Calculations on Sr5V3O13 (space group P63/m) with DFT-r2SCAN yield a specific heat (300 K) of 0.518 J/(g K).
With DFT-r2SCAN, we obtain for C-type La2O3 a specific heat (300 K) of 0.336 J/(g K).